Calculated properties

1. triclinic CoIn$_2$ intermetallic [P$\bar{1}$, triclinic]: DFT (r2SCAN) mean Bader charge (Co) -0.34 e, mean Bader charge (In) 0.17 e
2. monoclinic rubidium lanthanum promethium oxide Rb$_3$LaPm$_2$O$_6$ [C2/m, monoclinic]: r2SCAN shifted to the HSE06 gap (remark: 4f levels left out) onset of direct absorption at 1 per μm 4.92 eV, calculated onset above band gap 0.06 eV, onset of direct absorption at 10 per μm 5.38 eV, direct absorption at 589 nm 0.00 per μm, efficiency of an ideal solar cell 0.5 μm thick by direct absorption 0.0 %
3. monoclinic scandium plutonium oxide ScPuO$_5$ [C2/c, monoclinic]: DFT (r2SCAN) net magnetic moment 0.00 μB/atom
4. CsCeS2 [R-3m]: r2SCAN+rVV10 vibrational free energy (50 K) 25 meV/atom, vibrational free energy (100 K) 20 meV/atom, vibrational free energy (200 K) -4 meV/atom, vibrational free energy (298 K) -40 meV/atom, vibrational free energy (600 K) -191 meV/atom, vibrational free energy (1000 K) -452 meV/atom
5. orthorhombic cesium terbium zinc sulfide CsTbZnS$_3$ [Cmcm, orthorhombic]: hybrid DFT (HSE06) (remark: 4f levels left out) calculated band gap 3.56 eV
6. monoclinic barium gold antimonide BaAuSb$_3$ [P2$_1$/m, monoclinic]: r2SCAN+rVV10 interband ε2 (0.5 eV) 36, interband ε2 (0.75 eV) 20, interband ε2 (1 eV) 18, interband ε2 (1.25 eV) 22, interband ε2 (1.5 eV) 25, interband ε2 (2 eV) 16
7. CrTaMoO6 [C2/c]: hybrid DFT (HSE06) calculated band gap 1.23 eV
8. I41/a CaZnF4(112) on P41212 TeO2(110): r2SCAN+rVV10 work of separation 0.62 J/m², shortest distance across 1.94 Å, interface dipole 1.46 eV
9. 1T-NbS$_2$: MN12-L density of states within about 0.4 eV of the Fermi level 0.525 states/eV per atom
10. tetragonal BaSrCa$_2$Li intermetallic [P4/mmm, tetragonal], on the lattice of BaSrCa2Cu: DFT (r2SCAN) calculated band gap 0.00 eV
11. orthorhombic Ca$_6$CuAg$_5$ intermetallic [Cmmm, orthorhombic]: DFT (r2SCAN) wavelength (dip in reflectance) 720 nm, reflectance (dip in reflectance) 59 %
12. monoclinic ordered Mg$_{0.75}$Zn$_{0.25}$O [Cm, monoclinic], $\mathrm{Mg_{Zn}}$ defect, in the growth that favours it most: r2SCAN with HSE06 band edges formation energy with Fermi level in mid gap 0.16 eV
13. tetragonal calcium lanthanum copper oxide CaLa$_2$Cu$_2$O$_6$ [I4/mmm, tetragonal]: DFT (r2SCAN) hole mass (in the ab plane) 0.37 m_e
14. CsAg [Pm-3m]: DFT (r2SCAN) bulk modulus 9 GPa
15. orthorhombic magnesium titanium oxide MgTiO$_3$ [Pnma, orthorhombic], on the lattice of MgSiO3: hybrid DFT (HSE06) lowest optical phonon at the zone centre (negative if imaginary) -110.6 cm⁻¹
16. KTlSeO4 [Cmcm]: r2SCAN shifted to the HSE06 gap + SOC refractive index at long wavelengths 1.79, electronic permittivity 3.22, refractive index at 589 nm 1.83, birefringence at long wavelengths 0.044, birefringence at 589 nm 0.049, Abbe number 28
17. tetragonal CoZn intermetallic [P4/mmm, tetragonal], double counting: fixed, bands: r2scan, kelvin: 300: r2SCAN+DMFT at 300 K with a fixed double counting, paramagnetic paramagnet's gap by DMFT 0.0 eV, paramagnet's largest lasting local moment along one axis by DMFT 0.50 μB, largest instantaneous local moment along one axis by DMFT 1.42 μB
18. orthorhombic calcium gallium sulfide CaGa$_2$S$_4$ [Cccm, orthorhombic], at 600 K: DFT (r2SCAN) cubic forces at classical thermal displacements percent of harmonic 24, four phonon percent of heat carrying phonons scattering 15, tunnelling percent of conductivity 15
19. tetragonal hafnium tantalum nitride HfTa$_2$N [P4/nmm, tetragonal]: DFT (r2SCAN) formation energy -0.91 eV/atom
20. cubic MnIr$_7$ intermetallic [Fm$\bar{3}$m, cubic]: DFT (r2SCAN) elastic constant (C11) 547 GPa, elastic constant (C12) 227 GPa, elastic constant (C44) 246 GPa
21. hexagonal ScCu$_2$Ga intermetallic [P6$_3$/mmc, hexagonal]: DFT (r2SCAN) interband ε2 (3 eV) 13, interband ε2 (5 eV) 8.0
22. β-Si$_3$N$_4$, K hopping between interstitial positions, +1 charge state: DFT (r2SCAN) (remark: this method missed its lab check) migration barrier (along [0 0 1]) 0.10 eV
23. monoclinic titanium sulfide TiS$_3$ [P2$_1$/m, monoclinic], $\mathrm{I_{S}}$ defect (site 1 of 3), 8.33% I: r2SCAN+D3(BJ) lattice constant a 5.015 Å, lattice constant b 3.409 Å, lattice constant c 9.110 Å, mean distance from the doped site to its nearest neighbour 2.612 Å, change in volume per atom 5.038 %
24. SrMg$_2$Sb$_2$ (0001)/WSe$_2$ (0001) interface: r2SCAN+rVV10 work of separation 0.342 J/m², shortest distance across 3.02 Å, interface dipole 0.214 eV
25. Ag2Al2TeS3 [C2], Al vacancy: r2SCAN with HSE06 band edges unpaired electrons (charge +3) 0.00, unpaired electrons (charge +2) 1, unpaired electrons (charge +1) 0.00, unpaired electrons (charge 0) 1, unpaired electrons (charge -1) 2, unpaired electrons (charge -2) 1
26. Ti2Ni-type PdMg$_2$: DFT (r2SCAN) volume 18.1 Å³/atom
27. rhombohedral calcium hafnium oxide CaHfO$_3$ [R$\bar{3}$, rhombohedral]: DFT (r2SCAN) lowest optical phonon at the zone centre (negative if imaginary) 124.1 cm⁻¹, mean electronic relative permittivity 3.693, long-wavelength refractive index (mean over directions) 1.922, birefringence (extraordinary less ordinary index) -0.106
28. monoclinic CsMo$_2$O$_{11}$P$_2$ [P2$_1$/c, monoclinic]: r2SCAN+U nearest neighbours (P–O) 1.50 Å, nearest neighbours (Mo–O) 1.68 Å, nearest neighbours (Cs–O) 3.05 Å
29. rhombohedral ordered Hg$_{0.4}$Mg$_{0.6}$Se [R3m, rhombohedral]: DFT-PBEsol volume 27.3 Å³/atom
30. Ca2GaGeN [P21/m], electrons: HSE06 + SOC Seebeck coefficient at 900 K (doping 1e+18 per cm³) 147 μV/K, Seebeck coefficient at 900 K (doping 1e+19 per cm³) -24 μV/K, Seebeck coefficient at 900 K (doping 1e+20 per cm³) -278 μV/K, Seebeck coefficient at 900 K (doping 1e+21 per cm³) -115 μV/K
31. InNb2O6 [C2/m], (10-1) surface, ending in O over O and NbO: DFT (r2SCAN) tensile surface stress averaged over directions 0.9 N/m
32. AuHf3N2 [P63/mmc]: DFT (r2SCAN) formation energy -1.39 eV/atom